Simulation summary

Within r²SCAN, a (001) slab of Ge₂LaRh (Cmcm) is found to have an E_vac − E_F of 3.86 eV.
Within r2SCAN with HSE06 band edges, substitutional fluorine on the oxygen site (FO) in xenotime O₄PTb (at the defect's most favorable μ limit) is found to have a formation energy in the +1 charge state with the Fermi level at the valence band maximum of -2.44 eV, a formation energy in the 0 charge state with the Fermi level at the valence band maximum of 2.65 eV and a formation energy in the -1 charge state with the Fermi level at the valence band maximum of 7.03 eV.
Au₂InY₃ (P4/mmm) was studied in PET-OMat-S (machine-learned potential), where its isotropic shear modulus μ (Hill approximation) equals 30.76 GPa, its Young's modulus E in the Hill approximation equals 80.63 GPa, its elastic stiffness coefficient c11 equals 104.1 GPa, its elastic stiffness coefficient c12 equals 58.17 GPa, its elastic stiffness coefficient c13 equals 52.56 GPa and its elastic stiffness coefficient c33 equals 103.7 GPa.
Within r²SCAN, Sc5Mg2Cu2In (P4/mbm) is found to have a main component V_zz of the EFG tensor at Mg of 0.67 ×10²¹ V/m², a η_Q(Mg) of 0.54, a magnitude of C_Q(Mg) of 3.23 MHz, a max. NQR freq. (Mg) of 0.921 MHz, a main component V_zz of the EFG tensor at Cu of 2.13 ×10²¹ V/m² and a η_Q(Cu) of 0.97.
Ba2Zr3S8 (C2/m) (at 300 K) was studied in r2SCAN+rVV10, where its median heat-carrier MFP equals 45 nm, its median speed of heat-carrying phonons equals 2.3 km/s and its τ_median of heat-conducting phonons equals 17 ps.
Within r2SCAN+rVV10, C4H9B5La2O15 (Cc) is found to have an average Bader charge of La of 2.31 e, an average Bader charge of H of 0.25 e, an average Bader charge of B of 2.43 e, an average Bader charge of C of 0.82 e and an average Bader charge of O of -1.49 e.
Within r2SCAN+rVV10, Cr2SnTe4 (Fd-3m) is found to have a main component V_zz of the EFG tensor at Cr of -1.08 ×10²¹ V/m², a η_Q(Cr) of 0.00, a magnitude of C_Q(Cr) of 3.91 MHz, a max. NQR freq. (Cr) of 1.95 MHz, a main component V_zz of the EFG tensor at Sn of 0.00 ×10²¹ V/m² and a main component V_zz of the EFG tensor at Te of 25.9 ×10²¹ V/m².
Within HSE06+D3, CdGaSbTe (R3m) is found to have a net spin moment of 0.00 μB/atom.
Within r²SCAN, TiTa4W (C2/m) is found to have a B_0 of 198 GPa.
Within M06, NaHf2N3 (P-3m1) (+0.5% biaxial strain in the (0001) plane) is found to have a calculated direct band gap of 4.519 eV.
Within r²SCAN, CuGeMg (P4/nmm) is found to have an imaginary part of the interband dielectric function at 0.5 eV of 41, an imaginary part of the interband dielectric function at 0.75 eV of 21, an imaginary part of the interband dielectric function at 1 eV of 15, an imaginary part of the interband dielectric function at 1.25 eV of 17, an imaginary part of the interband dielectric function at 1.5 eV of 13 and an imaginary part of the interband dielectric function at 2 eV of 6.0.
Within r²SCAN, WFe4Ir (F-43m) is found to have a calculated bandgap of 0.00 eV.
Within r²SCAN, Ce₂N₂PuTe₂ (C2/m) is found to have a calculated E_g (insulating spin channel) of 1.76 eV.
Within MS0, a neutral nitrogen self-interstitial (Nᵢ) in CHf₃N₄Zr₂ (C2/m) (30-atom supercell, referenced to the pure elements) (remark: doubtful: it includes the strain energy of another functional's geometry) is found to have a formation enthalpy of 3.26 eV.
Within PBEsol, ordered In₀.₂₅Ga₀.₂₅Al₀.₅P (P4̄2m) (under uniaxial strain of +1.6% in the [001] direction) (remark: without LO-TO splitting) is found to have a top zone-centre optical mode of 420 cm-1.
Within r²SCAN, the N 1s core level of InGa7N8 (Cm) (reference: TiN, in space group 225) is found to have a VBM-referenced binding energy (BE) of 395.63 eV, a core-level ΔE_b of -1.54 eV, an initial-state core-level shift of -2.30 eV and a core-level shift due to final-state effects of 0.76 eV.
Within r²SCAN, AlCr₂Se₆Tl₃ (C2/m) is found to have a Tl 6s PDOS at E_F (states/eV/Tl atom) of 0.008, a Tl 6p PDOS at E_F (states/eV/Tl atom) of 0.046, an Al 3p PDOS at E_F (states/eV/Al atom) of 0.002, a Cr 3d PDOS at E_F (states/eV/Cr atom) of 0.075 and a Se 4p PDOS at E_F (states/eV/Se atom) of 0.029.
A (010) slab of AtBa₂N₂ (C2/c) (6.6 Å thick film) was studied in HSE06, where its D(E) averaged from about 0.2 eV below to about 0.2 eV above E_F equals 0.228 states/eV per atom.
A free-standing 2D crystal of Sc₂Se₃ (R3̄m) (1 ML) was studied in SevenNet-0+D3(BJ) (machine-learned potential), where its cleavage energy E_cl equals 0.38 J m⁻².
A (103) slab of S₅Sn₃Te (I2₁2₁2₁) was studied in r2SCAN+rVV10, where its surface energy σ equals 0.44 J m⁻².
La₂Rh₃Sn (R3̄m) was studied in r²SCAN, where its NN Rh–Sn separation equals 2.67 Å and its NN La–Rh separation equals 3.01 Å.
Within r²SCAN, LiO₆SbTl₂ (R3) is found to have a conduction-band effective mass of 0.27 m0.
Nb (110) on HfO₂ (100) (polar orthorhombic hafnia type) was studied in r2SCAN+rVV10 with HSE06 band edges, where its electron barrier height equals 1.73 eV.
BSc₄Se₃ (Cmmm) was studied in r²SCAN, where its Sc 3d PDOS at E_F (states/eV/Sc atom) equals 0.47, its B 2p PDOS at E_F (states/eV/B atom) equals 0.10 and its Se 4p PDOS at E_F (states/eV/Se atom) equals 0.045.